First-principles data

compound	space group	case	functional	remark	result
Cd2Sn2BiP3	C2	-	r²SCAN+rVV10	-	shear elastic modulus 25 GPa; E-modulus 66 GPa
Sc4Mg3Cu	P4/mmm	-	DFT-r2SCAN	metallic, and in good metals electrons carry most of the heat	B/G 1.85; P-wave velocity VP 5.68 km/s; transverse elastic wave velocity vt 3.19 km/s; Debye sound velocity vD 3.55 km/s; T_Debye 377 K; minimal lattice thermal conductivity (k_min) 0.86 W/mK
(112̄0) hexagonal intermetallic HfZrPd₄In₂ surface	No. 187	11.2 Å thick	DFT-PBEsol	-	surface energy 1.6 J/m²
SrCaCu(PO4)2	P-1	-	DFT-r2SCAN	-	ΔHf -2.7 eV/atom
cubic intermetallic V₇Sn	No. 229	-	DFT-r2SCAN	-	average volume per atom 14 A^3/atom
KFeF3	Cmmm	-	r²SCAN+U	-	calculated smallest direct gap 3.24 eV
orthorhombic intermetallic Rh₆Ga₅Sn	No. 65	-	DFT-r2SCAN	-	volume-normalised absorption cross-section of a small spherical particle in water over 400–700 nm 17 μm²/μm³; volume-normalised absorption cross-section of a small spherical particle in water over 700–1350 nm 6.7 μm²/μm³
orthorhombic Rb₂O₂H₂SeCl₄	No. 36	-	DFT-r2SCAN	-	frequency of the most intense Raman mode 245 1/cm; percentage share of the strongest Raman line in the spectrum's area 26; Raman scattering efficiency of the most intense mode 420 ×10⁻⁹ per cm per sr; total Raman scattering efficiency 1600 ×10⁻⁹ per cm per sr; directionally averaged high-frequency permittivity 3.00
tetragonal CuAlSi₂P₄	No. 82	temperature: 300, grain: 20	Boltzmann equation in r²SCAN	-	orientation-averaged phonon thermal conductivity at 300 K from r²SCAN Boltzmann transport calculations 30.45 W/mK; worst-direction phonon thermal conductivity kph at 300 K (Boltzmann transport, r2SCAN) 29.58 W/mK; ratio of κL in the most conductive direction to that in the least conductive at 300 K (Boltzmann transport, r²SCAN) 1.04; r2SCAN BTE mode-averaged phonon linewidth normalized by frequency at 300 K 0.56 %; relative coherence contribution to the lattice thermal conductivity at 300 K (BTE, r2SCAN) 0.30 %; isotropically averaged lattice contribution to the thermal conductivity for a crystallite size of 20 nm at 300 K (DFT, r2SCAN) 4.53 W/mK
CdO(100) deposited on AlF₃(101̄4)	-	-	r²SCAN+rVV10	-	work of interfacial separation 0.588 J/m²; shortest interatomic distance across the interface 1.82 Å; interface dipole -2.73 eV
cubic Cs₂UI₆ (cesium uranium iodide)	No. 225	-	DFT-PBEsol	-	cell parameter a 11.74 Å; theoretical density 5.188 g cm⁻³; average nearest-neighbor distance 3.235 Å
orthorhombic RbCeHgSe₃ (rubidium cerium mercury selenide)	No. 63	-	r²SCAN+rVV10	-	magnetic moment 0.0 μB/atom
triclinic Ag₂NbAsO₆	No. 2	-	SevenNet-l3i5 (machine-learned potential)	-	lowest ω_opt(Γ) (< 0 if imaginary) 33.68 1/cm
tetragonal Al₂SiTe	No. 122	Mn_Al center	r²SCAN, against HSE06's band edges	-	acceptor ionization energy 0.51 eV; deepest defect level measured from the nearest band edge 0.51 eV
K2AgMnBr6	C2/m	-	r²SCAN+U+rVV10	-	calculated full band gap of the gapped spin channel 3.45 eV
rhombohedral intermetallic La₂ZnAl₃	No. 166	-	DFT-r2SCAN	-	average volume per atom 22 A^3/atom
trigonal LiSrInF₆ (lithium strontium indium fluoride)	No. 149	-	r²SCAN shifted to the HSE06 gap	-	photon energy hν at the 1 per micron onset of direct absorption 7.99 eV; calculated onset–gap separation (E_onset − E_gap) 0.16 eV; photon energy hν at the 10 per micron onset of direct absorption 8.42 eV; α_dir(589 nm) 0.00 per μm; limiting efficiency of a 0.5-micrometre-thick solar cell based on the direct absorption spectrum 0.0 %
cubic ordered LiCl₀.₇₅Br₀.₂₅	No. 221	+2.4% (001) biaxial strain	DFT-r2SCAN	-	E(ε) − E(0) 3.576 meV/atom; mean in-plane normal stress in the tension-positive convention 1.265 GPa
Dy3V13C2	P6/mmm	-	DFT-PBE	-	ΔHf 0.1 eV/atom
L10 NiCu	No. 123	-	DFT-r2SCAN	-	electric field gradient Vzz at Ni -1.82 ×10²¹ V/m²; electric field gradient asymmetry η at the nickel nucleus 0.00; magnitude of CQ(Ni) 7.15 MHz; Ni NQR frequency ν_NQR (highest line) 3.57 MHz; electric field gradient Vzz at Cu -0.76 ×10²¹ V/m²; electric field gradient asymmetry η at the copper nucleus 0.00
trigonal intermetallic Hg₂Zn	No. 164	-	DFT-r2SCAN	doubtful: it relaxed to a cell whose proportions differ from the given one's by over 8%	average volume per atom 22 A^3/atom
orthorhombic Cs₂CoPd₂S₄ (cesium cobalt palladium sulfide)	No. 69	-	r²SCAN+rVV10	-	electric field gradient Vzz at Cs -5.75 ×10²¹ V/m²; electric field gradient asymmetry η at the cesium nucleus 0.14; magnitude of CQ(Cs) 0.477 MHz; Cs NQR frequency ν_NQR (highest line) 0.102 MHz; electric field gradient Vzz at Co 11.4 ×10²¹ V/m²; electric field gradient asymmetry η at the cobalt nucleus 0.83
triclinic CoNi₇Si₈ (cobalt nickel silicide)	No. 2	-	DFT-r2SCAN	-	K0 185 GPa
tetragonal intermetallic YIn₂Al	No. 123	-	DFT-r2SCAN	metallic, and in good metals electrons carry most of the heat	electronic heat conductivity λe at 300 K by the Wiedemann–Franz–Lorenz law 57 W/mK; B/G 1.75; P-wave velocity VP 4.27 km/s; transverse elastic wave velocity vt 2.43 km/s; Debye sound velocity vD 2.71 km/s; T_Debye 284 K; minimal lattice thermal conductivity (k_min) 0.63 W/mK